Simulation summary

Ca3IrLa in No. 12 by r2SCAN meta-GGA → bulk modulus 28 GPa
N3NbTh in No. 63 by r2SCAN meta-GGA → second-order elastic constant C44 34.0 GPa, second-order elastic constant C55 81.7 GPa, second-order elastic constant C66 89.4 GPa
Hf3TaC4 in Cmmm by DFT (PBEsol) → Debye temperature derived from elastic moduli 574.3 K
Cl6ErKRb2 in No. 14 by r2SCAN+rVV10 → electron density-of-states effective mass 2.6 m_e, 300 K effective density of conduction-band states N_C 1.1e+20 cm^-3, energy distance from the lowest conduction band to the next 0.00 eV, m_h* 23 m_e, DOS effective mass m*_DOS (holes) 20 m_e, N_V (300 K) 2.2e+21 cm^-3
SeF in P1 by r2SCAN and r2SCAN+rVV10 (remark: signs depend on the cell's orientation) → EO coefficient r11 2.57 pm/V, EO coefficient r12 1.43 pm/V, EO coefficient r53 1.40 pm/V, EO coefficient r22 -1.33 pm/V, EO coefficient r63 -1.26 pm/V, EO coefficient r42 -1.25 pm/V
F3Fe in No. 148 by r2SCAN+U+rVV10 → energy separation to the next valence band of the same spin 0.00 eV
SrCaO2 in P-3m1, 3 + 3 superlattice by MACE-MPA-0+D3(BJ) (machine-learned potential) → Voigt–Reuss–Hill shear modulus 68.58 GPa, Hill-averaged Young's modulus 167.5 GPa, Poisson's ratio (Hill) 0.221, v_L (polycrystal) 6.665 km s⁻¹, S-wave velocity of the polycrystalline material 3.987 km s⁻¹, Debye temperature derived from elastic moduli 528.4 K
Ca3Ge4Pd4 in No. 71 by r2SCAN meta-GGA → imaginary dielectric function ε_2 (interband only) at 3 eV 6.5, imaginary dielectric function ε_2 (interband only) at 5 eV 6.2